DFT results

| formula | space group | system | method | result |
|---|---|---|---|---|
| alpha-Zn2V2O7 | C2/c | Zn 2p core level, reference: zinc, in space group 194 | DFT (r2SCAN) | core-level binding energy referenced to the VBM 1019.38 eV; core-level ΔEb -2.42 eV; initial-state CLS -4.32 eV; relaxation contribution to the binding energy shift 1.89 eV |
| double perovskite Ca3WO6 | - | W 4f7/2 level | hybrid DFT (HSE06) | core-level binding energy referenced to the VBM 32.48 eV |
| ZnTe | - | Te 3d level, reference: NiTe2, in space group 164 | DFT (r2SCAN) | core-level binding energy referenced to the VBM 572.35 eV; core-level ΔEb -0.27 eV; initial-state CLS -1.28 eV; relaxation contribution to the binding energy shift 1.01 eV |
| MgB7 | No. 74 | B 1s level | hybrid DFT (HSE06) | core-level binding energy referenced to the VBM 186.72 eV |
| GeAsSe | No. 52 | Ge 3d level, reference: germanium, in space group 227 | DFT (r2SCAN) | core-level binding energy referenced to the VBM 29.33 eV; core-level ΔEb -0.03 eV; initial-state CLS -0.24 eV; relaxation contribution to the binding energy shift 0.21 eV |
| cubic In2O3 | - | In 3d5/2 level | hybrid DFT (HSE06) | core-level binding energy referenced to the VBM 439.17 eV |
| trirutile Ta2VO6 | - | O 1s level | r2SCAN+U | core-level binding energy referenced to the VBM 530.67 eV |
| wolframite-type GaTaO4 | No. 13 | Ga 2p level, reference: gallium, in space group 64 | DFT (r2SCAN) | core-level binding energy referenced to the VBM 1115.19 eV; core-level ΔEb -1.21 eV; initial-state CLS -3.26 eV; relaxation contribution to the binding energy shift 2.05 eV |
| montroydite (HgO) | - | O 1s level, reference: IrO2, in space group 136 | DFT (r2SCAN) | core-level binding energy referenced to the VBM 528.52 eV; core-level ΔEb -1.48 eV; initial-state CLS -2.03 eV; relaxation contribution to the binding energy shift 0.54 eV |
| Ca2CrNbO6 | No. 14 | Nb 3d5/2 level | hybrid DFT (HSE06) | core-level binding energy referenced to the VBM 203.72 eV |
| A-site-ordered spinel CuInCr4S8 | - | S 2p3/2 level | hybrid DFT (HSE06) | core-level binding energy referenced to the VBM 160.60 eV |
| La2MoO6 | No. 142 | La 3d5/2 level | hybrid DFT (HSE06) | core-level binding energy referenced to the VBM 826.90 eV |